Computed values

When rhombohedral Cr1 O3 Sc1 in R3c is calculated with r2SCAN+U, the net magnetic moment is 0.00 μB per formula unit.